crystal & symmetry & theory & result \\
\hline
vanadium tungsten nitride (V$_5$WN$_6$) & P$\bar{6}$2m & PBEsol+DMFT & maximum PM-phase persistent d-shell moment 0.077 μB; largest instantaneous d-shell moment m$_{inst}$ 1.675 μB; quasi-particle mass in units of the bare band mass 1.215 \\
PX-phase PTO & - & r²SCAN & average energy of the polar longitudinal-optic modes 53 meV \\
intermetallic CoAu$_3$Al$_6$ & P3m1 & r²SCAN & average Bader charge of Co -2.78 e; average Bader charge of Au -2.71 e; average Bader charge of Al 1.82 e \\
intermetallic ZrCrMn & Imma & r²SCAN & zirconium 4d occupation number per atom 3.2; centroid of the occupied Zr 4d PDOS (E$_F$ = 0) -1.76 eV; chromium 3d occupation number per atom 5.0; centroid of the occupied Cr 3d PDOS (E$_F$ = 0) -2.10 eV; manganese 3d occupation number per atom 5.7; centroid of the occupied Mn 3d PDOS (E$_F$ = 0) -2.70 eV \\